DFT results

formula & space group & case & method & result \\
\hline
La$_{4}$CoSn$_{2}$ & No. 11 & - & r²SCAN & net magnetization 0.0 Bohr magnetons per atom \\
GdCo$_{3}$Ni$_{2}$ & No. 191 & - & r²SCAN & average volume per atom 14 A^3/atom \\
Y$_{10}$Si$_{3}$Sb$_{3}$ & No. 189 & - & r²SCAN & mean atoms-in-molecules (AIM) charge on Y 1.36 e; mean atoms-in-molecules (AIM) charge on Si -2.32 e; mean atoms-in-molecules (AIM) charge on Sb -2.09 e \\
Sc$_{3}$O$_{4}$I & No. 63 & - & r2SCAN shifted to the HSE06 gap & direct absorption edge (α = 1 μm⁻¹) 4.98 eV; computed onset–gap separation (E$_{onset}$ − E$_{gap}$) 0.24 eV; direct absorption edge (α = 10 μm⁻¹) 5.22 eV; optical absorption coefficient for vertical transitions at a wavelength of 589 nm 0.00 per μm; limiting efficiency of a 0.5-micrometre-thick solar cell based on the direct absorption spectrum 0.0 % \\
ordered Mg$_{0.8}$Hg$_{0.2}$S & No. 160 & - & r²SCAN & lattice contribution to the thermal conductivity at 300 K, maximized over direction (Boltzmann equation, r2SCAN functional) 9.06 W m⁻¹ K⁻¹ \\
CuMgSi2O6 & C2/c & - & r²SCAN & valence-band separation E$_{v1}$ − E$_{v2}$ within the VBM spin channel 0.00 eV \\
Al$_{3}$P$_{2}$As & No. 44 & - & r2SCAN+D3(BJ) & computed direct band gap 1.935 eV \\
Cu$_{2}$ScGaS$_{4}$ & No. 82 & - & PBEsol & average volume per atom 19 A^3/atom \\
Pd2InGe & P21/m & - & r²SCAN & 4s-projected electron count per Ge site in the occupied bands 1.5; normalized first moment of the occupied Ge 4s projected density of states about E$_{F}$ -8.82 eV; 4p-projected electron count per Ge site in the occupied bands 2.6; normalized first moment of the occupied Ge 4p projected density of states about E$_{F}$ -3.77 eV \\
CaScPd2As2 & P63/mmc & - & r²SCAN & intraband plasma frequency 3.80 eV; rms Fermi velocity ⟨v_F²⟩^(1/2) 5.99 ×10⁵ m/s; resistivity–mean free path product (ρλ) 21.1 ×10⁻¹⁶ Ω m²; lowest plasma frequency ω$_{p}$ 3.39 eV; plasma frequency along the direction where it is highest 4.53 eV; resistivity scaling figure of merit ρλ for the best axis 13.2 ×10⁻¹⁶ Ω m² \\
Mg$_{2}$TaN$_{3}$ & No. 36 & 600 K & r²SCAN & phonon frequency at 50% of cumulative κ$_{lat}$ (grain size 100 nm) 93 cm^-1; phonon frequency at 90% of cumulative κ$_{lat}$ (grain size 100 nm) 285 cm^-1 \\
ordered SnWS$_{1.5}$Se$_{2.5}$ & No. 6 & - & r2SCAN+rVV10 & computed bandgap 0.0 eV \\
K$_{2}$HF & No. 166 & - & r²SCAN & V$_{zz}$ at the K nucleus 0.101 ×10²¹ V/m²; K-site field-gradient asymmetry parameter 0.00; magnitude of the K quadrupole coupling constant 0.148 MHz; highest ν$_{NQR}$(K) 0.074 MHz; V$_{zz}$ at the H nucleus 0.016 ×10²¹ V/m²; H-site field-gradient asymmetry parameter 0.00 \\
SrAg3Zn2 & Cmcm & - & r²SCAN & average volume per atom 21 A^3/atom \\
C$_{6}$H$_{12}$N$_{4}$OS & No. 2 & - & r2SCAN+rVV10 shifted to the HSE06 gap & computed onset–gap separation (E$_{onset}$ − E$_{gap}$) 0.09 eV; direct absorption edge (α = 10 μm⁻¹) 3.73 eV; optical absorption coefficient for vertical transitions at a wavelength of 589 nm 0.00 per μm; limiting efficiency of a 0.5-micrometre-thick solar cell based on the direct absorption spectrum 0.5 % \\
CuSnVS$_{4}$ & No. 74 & - & r²SCAN & copper 3d density of states at the Fermi energy per eV per copper atom 0.22; tin 5s density of states at the Fermi energy per eV per tin atom 0.003; tin 5p density of states at the Fermi energy per eV per tin atom 0.007; vanadium 3d density of states at the Fermi energy per eV per vanadium atom 0.64; sulfur 3p density of states at the Fermi energy per eV per sulfur atom 0.11 \\